Calculated properties

Calculations on Sc3YN (scandium yttrium nitride) (space group Pm-3m) with PBEsol yield a calculated bandgap of 0.00 eV.